With DFT-LDA, we obtain for Au2BiSn in #187 a conventional cell volume of 93.48 Å³, a number of formula units Z of 1 and a volume per atom of 23.37 Å³. Calculations on Li2HfF6 in #162 with DFT (PBEsol) yield a conventional cell volume (Z = 1) of 97.81 Å³. Calculations on Y2PoO2 in #15 with hybrid DFT (HSE06) yield a conventional cell volume (Z = 4) of 399.0 Å³. Calculations on GaAl4As3P2 in #4 with hybrid DFT (HSE06) yield a conventional cell volume (20 atoms) of 438.4 Å³. Calculations on TeAsI in C2/m with r2SCAN+D3(BJ) yield a conventional cell volume (12 atoms) of 383.7 Å³. With AM05, we obtain for Li2PtSn in #216 a conventional cell volume (Z = 4) of 246.5 Å³. With r2SCAN+rVV10, we obtain for CsTlSiTeSe2 in #12 a conventional cell volume (Z = 4) of 831.6 Å³. Calculations on HfNb2VO8 in #10 with PET-OMat-S (machine-learned potential) yield a conventional cell volume (12 atoms) of 147.5 Å³.